| Compound | Space group | Method | Constant-volume specific heat (Cv, 298 K) [kJ/(kg K)] |
|---|---|---|---|
| cubic azane (NH3) | P213 | r2SCAN+rVV10 | 2.50 |
| wurtzite AlN | P63mc | r²SCAN | 0.724 |
| orthorhombic strontium molybdate(VI) (SrMoO4) | Cmcm | r²SCAN | 0.463 |
| orthorhombic Sr2SiSe4 | Ama2 | r2SCAN+rVV10 | 0.314 |
| monoclinic NaTm(SO4)2 | P21/m | r²SCAN | 0.513 |
| Ag2Ga2TeS3 | C2 | r²SCAN | 0.320 |
| tetragonal MgBeSn2P4 | I-4 | r²SCAN | 0.432 |
| tetragonal MnHf(AsO4)2 | I-4m2 | r2SCAN+U | 0.428 |
| MgHf2O5 | Cmcm | r²SCAN | 0.329 |
| orthorhombic magnesium silicon diphosphide (MgSiP2) | Pna21 | r²SCAN | 0.724 |
| monoclinic Al3AsSe3 | Cm | r2SCAN+rVV10 | 0.396 |
| hexagonal lanthanum oxysulphide | - | r²SCAN | 0.322 |